r2SCAN+U predicts that Fe4O5 [#5] has a max. AM spin splitting of 0.17 eV, an average altermagnetic (AM) splitting of opposite-spin bands of 0.053 eV and a stabilization energy of the best altermagnetic state over the best non-altermagnetic state of 47.4 meV per magnetic atom.
r2SCAN+U predicts that PtNi2F6 [#136] has a max. AM spin splitting of 0.21 eV, an average altermagnetic (AM) splitting of opposite-spin bands of 0.048 eV and a stabilization energy of the best altermagnetic state over the best non-altermagnetic state of 3.5 meV per magnetic atom.
r2SCAN+U predicts that FeMnO3 [#9] has a max. AM spin splitting of 0.21 eV, an average altermagnetic (AM) splitting of opposite-spin bands of 0.058 eV and a stabilization energy of the best altermagnetic state over the best non-altermagnetic state of 11.3 meV per magnetic atom.
DFT-r2SCAN gives MoYO3 [#62] a max. AM spin splitting of 0.11 eV, an average altermagnetic (AM) splitting of opposite-spin bands of 0.015 eV and a stabilization energy of the best altermagnetic state over the best non-altermagnetic state of 11.8 meV per magnetic atom.
r2SCAN+U gives Fe2O5As [#15] a max. AM spin splitting of 0.41 eV and an average altermagnetic (AM) splitting of opposite-spin bands of 0.089 eV.
DFT-r2SCAN gives Zr2FeMnY2Ca2O12 [#9] a max. AM spin splitting of 0.25 eV, an average altermagnetic (AM) splitting of opposite-spin bands of 0.080 eV and a stabilization energy of the best altermagnetic state over the best non-altermagnetic state of 22.5 meV per magnetic atom.
r2SCAN+U gives Cr3O4 (chromium(II,III) oxide) [#141] a max. AM spin splitting of 0.15 eV and an average altermagnetic (AM) splitting of opposite-spin bands of 0.030 eV.